DFT results

We ran r²SCAN on La3Pt2 (R-3) and found that its DOS at the Fermi level (SOC included) is 0.94 per eV per atom and its E_coh (SOC) is 5.40 eV atom⁻¹.

We ran r2SCAN+rVV10 on Mn3Pd2Te8 (C2/m) and found that its DOS at the Fermi level (SOC included) is 0.50 per eV per atom.

We ran r2SCAN+rVV10 on PdY₂Te (Cmcm) and found that its DOS at the Fermi level (SOC included) is 0.71 per eV per atom.

We ran r2SCAN+rVV10 on Gd6NiTe2 (P-62m) and found that its DOS at the Fermi level (SOC included) is 0.63 per eV per atom.

We ran r2SCAN+rVV10 on AuLa₄AsSe₂ (P2/m) and found that its DOS at the Fermi level (SOC included) is 0.71 per eV per atom.

We ran r²SCAN on Sn₅Co₄ (P2₁/m) and found that its DOS at the Fermi level (SOC included) is 0.32 per eV per atom.

When Al₂GaPt₄La (R3̄m) is calculated with r²SCAN, the DOS at the Fermi level (SOC included) is 0.24 per eV per atom.

We ran r2SCAN+rVV10 on Sr3Au4Sb2 (C2/m) and found that its DOS at the Fermi level (SOC included) is 0.24 per eV per atom.

We ran r²SCAN on PtRhSr (Imma) and found that its DOS at the Fermi level (SOC included) is 0.53 per eV per atom.

When Sn₂GaAu₄Sb (P2/m) is calculated with r²SCAN, the DOS at the Fermi level (SOC included) is 0.44 per eV per atom.

We ran r2SCAN+rVV10 on Ta₂FeS₆ (C2/m) and found that its DOS at the Fermi level (SOC included) is 0.14 per eV per atom and its E_coh (SOC) is 5.27 eV atom⁻¹.

We ran r²SCAN on CsCl-type HgLa (Pm3̄m) and found that its DOS at the Fermi level (SOC included) is 1.05 per eV per atom.

We ran r²SCAN on Al₈Au₄LaSi (P4mm) and found that its DOS at the Fermi level (SOC included) is 0.27 per eV per atom.

We ran r²SCAN on NaLiBaSn (F-43m) and found that its DOS at the Fermi level (SOC included) is 0.08 per eV per atom.

When Ir₄La₂SbAs₃ (P4̄m2) is calculated with r²SCAN, the DOS at the Fermi level (SOC included) is 0.53 per eV per atom.

We ran r²SCAN on MnEuTlS₃ (P2₁/m) and found that its DOS at the Fermi level (SOC included) is 0.59 per eV per atom.

When GaAu₃Cu₆ (P2₁/m) is calculated with r²SCAN, the DOS at the Fermi level (SOC included) is 0.29 per eV per atom.

When Tl3Sc2InTe6 (C2/m) is calculated with r2SCAN+rVV10, the DOS at the Fermi level (SOC included) is 0.18 per eV per atom.

We ran r²SCAN on AuFeSb₄ (P2/m) and found that its DOS at the Fermi level (SOC included) is 0.33 per eV per atom.

When SnZnTi₄C₂ (P6̄m2) is calculated with r²SCAN, the DOS at the Fermi level (SOC included) is 0.32 per eV per atom.

We ran r²SCAN on SnPu₂Na₃S₆ (C2/m) and found that its DOS at the Fermi level (SOC included) is 0.46 per eV per atom.

We ran r²SCAN on PtCr₂VN (P4/mmm) and found that its DOS at the Fermi level (SOC included) is 0.54 per eV per atom and its E_coh (SOC) is 4.96 eV atom⁻¹.

When B2 TlY is calculated with r²SCAN, the DOS at the Fermi level (SOC included) is 0.68 per eV per atom.

We ran r²SCAN on InAu₆Ba₂Si (R3̄m) and found that its DOS at the Fermi level (SOC included) is 0.34 per eV per atom.